With DFT-PBEsol, we obtain for HgZn4SeTe4 in Cm a volume of the unit cell of 557.2 Å³, a number of atoms in the cell of 20 and a volume per atom of 27.86 Å³.

Calculations on CuBSi4N4 in P-43m with DFT-PBEsol yield a unit cell volume (10 atoms) of 247.0 Å³.

Calculations on rhombohedral GaAl2Si4As3 in No. 160 with r2SCANh yield a conventional cell volume (hexagonal axes) of 649.2 Å³ and a number of formula units Z of 3.

Calculations on Ga2SnI6 in R3 with PBEsol+D3(BJ) yield a unit cell volume (hexagonal axes, 27 atoms) of 949.2 Å³.

Calculations on rhombohedral ScSb3Te6 in No. 166 with r2SCAN+rVV10 yield a unit cell volume (hexagonal axes, Z = 6) of 1943 Å³ and a volume per atom of 32.38 Å³.

Calculations on Nb2MoRu9 in P-3m1 with DFT (LDA) yield a unit cell volume of 166.4 Å³, a number of formula units Z of 1 and a volume per atom of 13.87 Å³.

With vdW-DF-C09, we obtain for SrIr2Si2 in I4/mmm a volume of the unit cell of 175.2 Å³ and a number of atoms in the cell of 10.

Calculations on cubic nickel diphosphide in No. 205 with DFT (r2SCAN) yield a volume of the unit cell (12 atoms) of 161.0 Å³.

With DFT-PBEsol, we obtain for cubic Cu3Sn in No. 221 a volume of the conventional unit cell of 55.52 Å³ and a number of atoms in the cell of 4.

With r2SCAN+rVV10, we obtain for tetragonal CsPb2F5 in No. 139 a unit cell volume of 297.4 Å³ and a number of formula units Z of 2.

Calculations on cubic EuAlF6 in No. 225 with DFT (r2SCAN) yield a cell volume V (32 atoms) of 525.1 Å³.

With DFT (r2SCAN), we obtain for chalcopyrite zinc tin nitride in No. 122 a cell volume of 215.7 Å³ and a number of formula units Z of 4.

Calculations on Cs3RbSr2Ca2As4 in Fmm2 with SevenNet-l3i5 (machine-learned potential) yield a volume of the unit cell of 1930 Å³, a number of formula units Z of 4 and a volume per atom of 40.22 Å³.

With HISS, we obtain for tetragonal KPt2P2 in No. 139 a cell volume V (Z = 2) of 222.6 Å³.

With DFT (r2SCAN), we obtain for cubic Bi4S3F6 in No. 220 a cell volume of 1076 Å³ and a number of atoms in the cell of 52.

With r2SCAN+U, we obtain for cubic perovskite lanthanum titanium trioxide a conventional cell volume (5 atoms) of 61.45 Å³.

Calculations on tetragonal BaLa2PdO5 in No. 127 with DFT-PBE yield a conventional cell volume of 286.4 Å³ and a number of atoms in the cell of 18.

With DFT (r2SCAN), we obtain for MoNb2CN2 in I4/mmm a unit cell volume (Z = 2) of 128.9 Å³ and a volume per atom of 10.74 Å³.

Calculations on trigonal PtSeTe in No. 164 with r2SCAN+D3(BJ) yield a volume of the conventional unit cell of 134.9 Å³ and a number of atoms in the cell of 6.

With DFT-PBEsol, we obtain for tetragonal RhGa3 in No. 136 a cell volume V of 273.3 Å³ and a number of atoms in the cell of 16.

Calculations on tetragonal Sr2CuSO6 in No. 87 with DFT-PBEsol yield a volume of the conventional unit cell of 219.5 Å³ and a number of atoms in the cell of 20.

Calculations on Sc3AlIn2N6 in C2/m with DFT (LDA) yield a volume of the conventional unit cell (24 atoms) of 263.2 Å³.

With DFT-PBEsol, we obtain for In2GaAlP4 in Pmm2 a volume of the conventional unit cell (8 atoms) of 181.5 Å³.

Calculations on hexagonal LaHf2N3 in No. 194 with DFT (r2SCAN) yield a conventional cell volume (Z = 2) of 161.2 Å³.

Calculations on hexagonal AcAgPb in No. 186 with DFT (r2SCAN) yield a volume of the unit cell of 180.5 Å³, a number of formula units Z of 2 and a volume per atom of 30.09 Å³.

Calculations on YScTa2Ir4P4 in Pm with PET-OMAD-S (machine-learned potential) yield a cell volume (Z = 1) of 212.5 Å³.

Calculations on monoclinic Hg3USe2F6 in No. 12 with r2SCAN+rVV10 yield a volume of the unit cell (24 atoms) of 487.9 Å³.

Calculations on ThFeRu2B2 in P-6m2 with DFT (r2SCAN) yield a unit-cell volume of 92.82 Å³, a number of atoms in the cell of 6 and a volume per atom of 15.47 Å³.

With hybrid DFT (HSE06), we obtain for trigonal RuCu2Al3 in No. 164 a unit cell volume of 78.85 Å³ and a number of formula units Z of 1.

Calculations on Sc2TaNbRu4Si4 in Pm with PET-MAD-S 1.6 (machine-learned potential) yield a cell volume of 182.1 Å³ and a number of formula units Z of 1.

Calculations on triclinic Y2Sc4AsS5 in No. 1 with HISS yield a cell volume V (12 atoms) of 229.2 Å³.

With DFT (r2SCAN), we obtain for monoclinic Tl4TiO4 in No. 12 a conventional cell volume (Z = 4) of 788.4 Å³ and a volume per atom of 21.90 Å³.